Calculated properties

## monoclinic BiAlB2O6 (space group C2)
DFT-r2SCAN results
electronic permittivity: 2.97
ionic permittivity: 3.91
refractive index: 1.72
birefringence: 0.146
reflectance below the gap: 0.071
electronic polarisability: 12.8 Å³ per formula unit

## Ag2GeO2F2 (space group C2/m)
DFT-r2SCAN results
remark: has imaginary modes
electronic permittivity: 4.24
refractive index: 2.06
birefringence: 0.100
reflectance below the gap: 0.120
electronic polarisability: 10.5 Å³ per formula unit
highest polar longitudinal frequency: 624 cm-1

## orthorhombic MnZnBaTe3 (space group Cmcm)
DFT-HSE06 results
electronic permittivity: 7.64
refractive index: 2.76
birefringence: 0.172
reflectance below the gap: 0.220
electronic polarisability: 29.5 Å³ per formula unit

## CuN3 (space group I41/a)
PBE+D3 results
electronic permittivity: 5.76

## rhombohedral VNb6Rb2Cl18 (space group R-3)
DFT-HSE06 results
electronic permittivity: 4.44
refractive index: 2.11
birefringence: 0.004
reflectance below the gap: 0.127
electronic polarisability: 80.1 Å³ per formula unit

## monoclinic GaP3O9 (space group P21/c)
DFT-HSE06 results
electronic permittivity: 2.24
refractive index: 1.50
birefringence: 0.014
reflectance below the gap: 0.040
electronic polarisability: 13.2 Å³ per formula unit

## Pb3CrO6 (space group Cmc21)
DFT-r2SCAN results
electronic permittivity: 5.31
lowest optical vibration at Γ: 35 cm⁻¹
highest vibration at Γ, with the longitudinal shift: 960 cm⁻¹
mean frequency of the polar vibrations: 79 cm⁻¹

## tetragonal Cu2CaO2 (space group I41/amd)
DFT-HSE06 results
electronic permittivity: 5.09
refractive index: 2.26
birefringence: 0.079
reflectance below the gap: 0.149
electronic polarisability: 8.99 Å³ per formula unit

## Cs2NaYCl6 (space group Fm-3m)
DFT-HSE06 results
electronic permittivity: 2.66
refractive index: 1.63
birefringence: 0.000
reflectance below the gap: 0.057
electronic polarisability: 25.6 Å³ per formula unit

## rhombohedral NbTaLi2O6 (space group R3)
DFT-HSE06 results
electronic permittivity: 4.48
refractive index: 2.12
birefringence: 0.025
reflectance below the gap: 0.128
electronic polarisability: 13.5 Å³ per formula unit

## Mg3Ni3PtO8 (space group R-3m)
r2SCAN+U and HSE06 results
electronic permittivity: 4.00
ionic permittivity: 5.36
refractive index: 2.00
birefringence: 0.118
reflectance below the gap: 0.111
electronic polarisability: 17.9 Å³ per formula unit

## monoclinic Ru2O5 (space group C2/m)
DFT-HSE06 results
electronic permittivity: 12.1
refractive index: 3.48
birefringence: 1.920
reflectance below the gap: 0.307
electronic polarisability: 16.4 Å³ per formula unit

## hexagonal MnBaO3 (space group P63mc)
BLYP results
electronic permittivity: 5.44

## triclinic Co2B2O5 (space group P-1)
r2SCAN+U and HSE06 results
electronic permittivity: 3.26
ionic permittivity: 4.49
refractive index: 1.80
birefringence: 0.101
reflectance below the gap: 0.082
electronic polarisability: 8.98 Å³ per formula unit
expt.: refractive index = 1.82 (at 589 nm, least principal value)

## VAs2O7 (space group P21)
DFT-HSE06 results
electronic permittivity: 3.59
refractive index: 1.89
birefringence: 0.138
reflectance below the gap: 0.095
electronic polarisability: 15.2 Å³ per formula unit

## hexagonal MoBr3 (space group P63/mcm)
r2SCAN+U+rVV10 and HSE06 results
electronic permittivity: 4.24
ionic permittivity: 0.90
refractive index: 2.06
birefringence: 0.468
reflectance below the gap: 0.120
electronic polarisability: 14.8 Å³ per formula unit

## orthorhombic Cu2BaSiS4 (space group I222)
DFT-HSE06 results
electronic permittivity: 5.08
refractive index: 2.25
birefringence: 0.099
reflectance below the gap: 0.149
electronic polarisability: 24.6 Å³ per formula unit

## orthorhombic Ru2CaO6 (space group Pnma)
r2SCAN and HSE06 results
electronic permittivity: 9.90
ionic permittivity: 45.6
refractive index: 3.15
birefringence: 0.452
reflectance below the gap: 0.268
electronic polarisability: 18.6 Å³ per formula unit

## orthorhombic SmCsGeS4 (space group P212121)
DFT-HSE06 results
electronic permittivity: 4.36
refractive index: 2.09
birefringence: 0.217
reflectance below the gap: 0.124
electronic polarisability: 24.4 Å³ per formula unit

## cubic Zn7CdSe8 (space group F-43m)
DFT-r2SCAN results
electronic permittivity: 6.45
ionic permittivity: 3.20
refractive index: 2.54
birefringence: 0.000
reflectance below the gap: 0.189
electronic polarisability: 57.8 Å³ per formula unit

## MgMnSe2 (space group P-4m2)
r2SCAN+rVV10 and HSE06 results
electronic permittivity: 4.79
ionic permittivity: 2.37
refractive index: 2.19
birefringence: 0.023
reflectance below the gap: 0.139
electronic polarisability: 13.5 Å³ per formula unit

## rhombohedral RhCr3S6 (space group R-3)
r2SCAN and HSE06 results
electronic permittivity: 11.9
ionic permittivity: 3.39
refractive index: 3.45
birefringence: 0.189
reflectance below the gap: 0.303
electronic polarisability: 32.0 Å³ per formula unit

## monoclinic RbAuI4O12 (space group C2)
DFT-HSE06 results
electronic permittivity: 3.68
refractive index: 1.92
birefringence: 0.279
reflectance below the gap: 0.099
electronic polarisability: 33.9 Å³ per formula unit

## rhombohedral ZrNiF6 (space group R-3)
r2SCAN+U and HSE06 results
electronic permittivity: 2.20
ionic permittivity: 3.53
refractive index: 1.48
birefringence: 0.010
reflectance below the gap: 0.038
electronic polarisability: 7.87 Å³ per formula unit

## orthorhombic HgYCsSe3 (space group Cmcm)
HSEsol results
electronic permittivity: 5.46
lowest optical vibration at Γ: 33 cm⁻¹
highest vibration at Γ, with the longitudinal shift: 221 cm⁻¹

## triclinic MnMg2SbO6 (space group P1)
r2SCAN+U and HSE06 results
electronic permittivity: 3.98
ionic permittivity: 7.51
refractive index: 1.99
birefringence: 0.135
reflectance below the gap: 0.110
electronic polarisability: 12.6 Å³ per formula unit

## BaCrF4 (space group I4/mcm)
r2SCAN+U and HSE06 results
electronic permittivity: 2.27
ionic permittivity: 4.57
refractive index: 1.51
birefringence: 0.007
reflectance below the gap: 0.041
electronic polarisability: 7.20 Å³ per formula unit

## orthorhombic K2C2O4 (space group Pbam)
DFT-HSE06 results
electronic permittivity: 2.29
refractive index: 1.51
birefringence: 0.166
reflectance below the gap: 0.042
electronic polarisability: 8.14 Å³ per formula unit

## rhombohedral LiTi2P3O12 (space group R-3c)
DFT-HSE06 results
electronic permittivity: 3.29
refractive index: 1.81
birefringence: 0.025
reflectance below the gap: 0.084
electronic polarisability: 22.6 Å³ per formula unit

## tetragonal Pt4Ti2ZrSb4 (space group I-42m)
DFT-HSE06 results
electronic permittivity: 16.1
refractive index: 4.01
birefringence: 0.093
reflectance below the gap: 0.361
electronic polarisability: 48.2 Å³ per formula unit

## Hg2Cd2ZnTe5 (space group I-4m2)
r2SCAN and r2SCAN+rVV10 results
electronic permittivity: 9.97
ionic permittivity: 4.74
refractive index: 3.16
birefringence: 0.082
reflectance below the gap: 0.269
electronic polarisability: 59.5 Å³ per formula unit

## PrHf2F11 (space group Ibam)
DFT-r2SCAN results
electronic permittivity: 2.28
lowest optical vibration: 27 cm⁻¹
highest vibration at Γ, with the longitudinal shift: 664 cm⁻¹
largest principal refractive index: 1.52
largest principal Born charge of Hf: 5.35 e